First-principles data

We ran r2SCAN+U on Mg2CrTaO6 (P2_1/m, #11) and found that its unit cell volume is 204.0 Å³, its number of formula units Z is 2 and its volume per atom is 10.20 Å³.